First-principles data

With r2SCAN+rVV10, we obtain for orthorhombic BiGaO3(001) deposited on hexagonal GaN(11-20) a work of separation per unit area of 1.98 J m-2, a shortest film–substrate distance of 1.89 Å and an interfacial dipole shift of 0.194 eV.

With r2SCAN, we obtain for a (103)-oriented surface of DyPt2Si2 (dysprosium platinum silicide) (No. 139) an E_surf of 1.2 J m-2.

With PET-OMat-S (machine-learned potential), we obtain for MoNi3 intermetallic (No. 223) a frequency of the lowest Γ-point optical mode (negative values denote imaginary frequencies) of 109.2 cm⁻¹.

Calculations on INTh (No. 129) with rVV10 yield a calculated bandgap energy of 2.6 eV.

With r2SCAN, we obtain for Fe39Co33B28 metallic glass (remark: a learned potential made the glass; this method failed its lab check) a κ_ph at 300 K of 0.90 W m⁻¹ K⁻¹.

Calculations on TiCrNiAl intermetallic (No. 216) with OFR2 yield a magnetic moment of 1.2 μB per atom.

Calculations on Tl2Pu2HfSe6 (thallium plutonium hafnium selenide) (No. 12) with r2SCAN+rVV10 yield a μ_0M_s of 0.35 T.

With r2SCAN+rVV10, we obtain for Cs3TaS4 (cesium tantalum sulfide) (No. 62) a number of 5p electrons per cesium atom in filled states of 6.0, a Cs 5p-band center vs. VBM (occupied states) of -7.32 eV, a number of 5d electrons per tantalum atom in filled states of 3.7, a number of 3p electrons per sulfur atom in filled states of 4.9 and a S 3p-band center vs. VBM (occupied states) of -1.19 eV.

With r2SCAN+U, we obtain for Ba2Co(BO3)2 (C2/m) an average on-site harmonic force constant for barium of 121 N/m, an average on-site harmonic force constant for cobalt of 143 N/m, an average on-site harmonic force constant for boron of 583 N/m and an average on-site harmonic force constant for oxygen of 278 N/m.

With r2SCAN, we obtain for CaLa3Ni8 (R3m) a mean net atomic charge of Ca from Bader analysis of 1.23 e, a mean net atomic charge of La from Bader analysis of 1.13 e and a mean net atomic charge of Ni from Bader analysis of -0.58 e.

Calculations on F3FeI (No. 14) with r2SCAN+U yield an unsigned on-site spin magnetic moment (Fe, w/ SOC) of 3.87 μB.

Calculations on Hf2Mn3Al intermetallic (No. 194) (double counting: fixed, bands: pbesol, kelvin: 600) with PBEsol+DMFT at 600 K with a fixed double counting, paramagnetic yield an E_g (DMFT, paramagnetic) of 0.0 eV, a m*/m_DFT from DMFT of 2.74, a γ per formula unit (DMFT) of 35.6 mJ/(mol K²), a largest long-lived local moment of the paramagnet along a single axis from dynamical mean-field theory of 1.41 μB and a largest equal-time local moment along one axis in DMFT of 2.51 μB.